Computed values

Crystal; Symmetry; Theory; Average electronic contribution to the dielectric constant
strontium zinc niobate; No. 164; r²SCAN; 4.47
AgInSeS; No. 9; r2SCAN+rVV10 and r2SCAN; 7.41